First-principles data

Ba4FeRuO8 [Cmmm] | r2SCAN+U | vibrational entropy (50 K) 29 J/(mol K) | vibrational entropy (100 K) 104 J/(mol K) | vibrational entropy (200 K) 245 J/(mol K) | vibrational entropy (298 K) 354 J/(mol K) | vibrational entropy (600 K) 577 J/(mol K) | vibrational entropy (1000 K) 750 J/(mol K)
Pt3Zn | DFT (r2SCAN) | volume change on forming from the elements -2.00 % | heat of formation -140.8 kJ/mol | energy above competing phases -18.4 kJ/mol | Young's modulus 203 GPa | bulk modulus 235 GPa | shear modulus 75 GPa
Y₆AgGe₂ [No. 189] | DFT (r2SCAN) | energy above hull 66 meV/atom | cohesive energy 4.49 eV/atom | states at Fermi level 0.44 per eV per atom | unenhanced Sommerfeld coefficient 9.36 mJ/(mol K²) | density 5.48 g/cm³
PaCoGeH [No. 187] | DFT (r2SCAN) | energy above hull 0.0 meV/atom | cohesive energy 4.91 eV/atom | states at Fermi level 0.34 per eV per atom | unenhanced Sommerfeld coefficient 3.20 mJ/(mol K²) | density 10.94 g/cm³ | formation energy with spin-orbit coupling -0.600 eV/atom
Ti₅PtZn₂ [No. 139] | DFT (r2SCAN) | energy above hull 94 meV/atom | cohesive energy 4.39 eV/atom | states at Fermi level 0.85 per eV per atom | unenhanced Sommerfeld coefficient 16.00 mJ/(mol K²) | density 7.43 g/cm³ | formation energy with spin-orbit coupling -0.387 eV/atom
Zr₂Ti₂Co₂In₅ [No. 10] | DFT (r2SCAN) | energy above hull 41 meV/atom | cohesive energy 4.17 eV/atom | states at Fermi level 0.35 per eV per atom | unenhanced Sommerfeld coefficient 9.1 mJ/(mol K²) | density 7.66 g/cm³
bismuth selenochloride (BiSeCl) [No. 62] | r2SCAN+rVV10 | vibrational entropy (50 K) 22.5 J/(mol K) | vibrational entropy (100 K) 53.7 J/(mol K) | vibrational entropy (200 K) 98.1 J/(mol K) | vibrational entropy (298 K) 126.6 J/(mol K) | vibrational entropy (600 K) 177.9 J/(mol K) | vibrational entropy (1000 K) 216.0 J/(mol K)
Sr₃Ag₃Sn₈ [No. 12] | DFT (r2SCAN) | energy above hull 68 meV/atom | cohesive energy 3.19 eV/atom | states at Fermi level 0.32 per eV per atom | unenhanced Sommerfeld coefficient 10.5 mJ/(mol K²) | density 6.70 g/cm³ | formation energy with spin-orbit coupling -0.329 eV/atom
PrMn₂Si₂ [No. 139] | DFT (r2SCAN) | vibrational entropy (50 K) 10.0 J/(mol K) | vibrational entropy (100 K) 41.0 J/(mol K) | vibrational entropy (200 K) 100.5 J/(mol K) | vibrational entropy (298 K) 144.0 J/(mol K) | vibrational entropy (600 K) 226.5 J/(mol K) | vibrational entropy (1000 K) 289.5 J/(mol K)
CoRh₂PtAl₄ [No. 166] | DFT (r2SCAN) | energy above hull 38 meV/atom | cohesive energy 5.41 eV/atom | states at Fermi level 0.22 per eV per atom | unenhanced Sommerfeld coefficient 4.08 mJ/(mol K²) | density 8.94 g/cm³ | formation energy with spin-orbit coupling -0.949 eV/atom
Sc₂O₂Te [No. 164] | DFT-PBEsol | lowest optical phonon at the zone centre (negative if imaginary) 120.1 cm⁻¹ | mean linear thermal expansion coefficient at 300 K 10.32 10⁻⁶/K | thermal expansion coefficient across the c axis at 300 K 9.689 10⁻⁶/K | thermal expansion coefficient along the c axis at 300 K 11.58 10⁻⁶/K | mean Grüneisen parameter at 300 K 1.642 | heat capacity at constant pressure at 300 K 107.75 J/(mol K)
Fe6GeSi [P4/mmm] | DFT (r2SCAN) | isochoric heat capacity (50 K) 27.2 J/(mol K) | isochoric heat capacity (100 K) 96.8 J/(mol K) | isochoric heat capacity (200 K) 161.6 J/(mol K) | isochoric heat capacity (298 K) 180.8 J/(mol K) | isochoric heat capacity (600 K) 194.4 J/(mol K) | isochoric heat capacity (1000 K) 197.6 J/(mol K)
Mn₃Co₂₀B₆ [No. 225] | DFT (r2SCAN) | isochoric heat capacity (50 K) 84 J/(mol K) | isochoric heat capacity (100 K) 296 J/(mol K) | isochoric heat capacity (200 K) 525 J/(mol K) | isochoric heat capacity (298 K) 615 J/(mol K) | isochoric heat capacity (600 K) 693 J/(mol K) | isochoric heat capacity (1000 K) 710 J/(mol K)
fct CoPt | PBEsol+DMFT | electronic heat capacity coefficient γ 45.16 mJ/(mol K²)
TiV₂Mn₃ [No. 123] | PBEsol+DMFT | electronic heat capacity coefficient γ 19.332 mJ/(mol K²)
HfZr₂Ni₄Ge₄ [No. 71], uniaxially strained by -0.5% along [100] | PBEsol+DMFT | electronic heat capacity coefficient γ 11.70 mJ/(mol K²)
Hf3FeCo2 [P-3m1] | PBEsol+DMFT | electronic heat capacity coefficient γ 21.786 mJ/(mol K²)
Ta₂Mo(100) slab [No. 12], 4.0 Å thick | PBEsol+DMFT | electronic heat capacity coefficient γ 11.289 mJ/(mol K²)
Fe₂Pd₅Au₂ [No. 12] | DFT (r2SCAN) | energy above hull 44 meV/atom | cohesive energy 4.19 eV/atom | states at Fermi level 0.57 per eV per atom | unenhanced Sommerfeld coefficient 12.06 mJ/(mol K²) | density 12.74 g/cm³ | formation energy with spin-orbit coupling -0.119 eV/atom
a-Zr₀.₆₂Ni₀.₂₁Cu₀.₁₇ | DFT (r2SCAN) (remark: a learned potential made the glass) | states at Fermi level 0.94 per eV per atom | bare Sommerfeld coefficient 2.6 ×10⁻⁴ k_B/K per atom
HgGaSbTe [No. 160] | r2SCAN+rVV10, quasi-harmonic to first order, at constant pressure, with the electrons' part, if any | heat capacity at constant pressure at 300 K by r2SCAN 96.8 J/(mol K)
Tm₆Cu₁₆Al₇ [No. 225] | r2SCAN, quasi-harmonic to first order, at constant pressure, with the electrons' part, if any | heat capacity at constant pressure at 300 K by r2SCAN 702 J/(mol K)
A15 Cr₃Pt [No. 223] | PBEsol+DMFT | electronic heat capacity coefficient γ 24.164 mJ/(mol K²)
FeNi₄Cu₂ [No. 12] | DFT (r2SCAN) | energy above hull 82 meV/atom | cohesive energy 4.43 eV/atom | states at Fermi level 0.86 per eV per atom | unenhanced Sommerfeld coefficient 14.21 mJ/(mol K²) | density 9.05 g/cm³